1. NaAlSe2 (space group I4/mcm): a fit to the RPA's screening (on r2SCAN's bands) range-separation parameter 1.18 Å⁻¹
2. K4Ca(CN2)3 (space group Im-3m): a fit to the RPA's screening (on r2SCAN's bands) range-separation parameter 1.34 Å⁻¹
3. elpasolite-type Rb2NaAlF6: a fit to the RPA's screening (on r2SCAN's bands) range-separation parameter 1.48 Å⁻¹
4. InGa3N4 (space group Pmn2_1): a fit to the RPA's screening (on r2SCAN's bands) range-separation parameter 1.39 Å⁻¹
5. LiSbTe2 (space group R-3m): a fit to the RPA's screening (on r2SCAN's bands) range-separation parameter 1.15 Å⁻¹
6. CsLiZnS2 (space group I-4m2): a fit to the RPA's screening (on r2SCAN's bands) range-separation parameter 1.25 Å⁻¹
7. Cs2TeS2 (space group Cmc2_1): a fit to the RPA's screening (on r2SCAN's bands) range-separation parameter 1.16 Å⁻¹
8. AgGaSiTe4 (space group I-4): a fit to the RPA's screening (on r2SCAN's bands) range-separation parameter 1.17 Å⁻¹
9. CsTl7(TeO3)4 (space group P1): a fit to the RPA's screening (on r2SCAN's bands) range-separation parameter 1.22 Å⁻¹
10. ScHBrCl (space group P6_3mc): a fit to the RPA's screening (on r2SCAN's bands) range-separation parameter 1.30 Å⁻¹
11. NaAlS2 (space group I-42d): a fit to the RPA's screening (on r2SCAN's bands) range-separation parameter 1.18 Å⁻¹
12. RbCaSb (space group P4/nmm): a fit to the RPA's screening (on r2SCAN's bands) range-separation parameter 1.07 Å⁻¹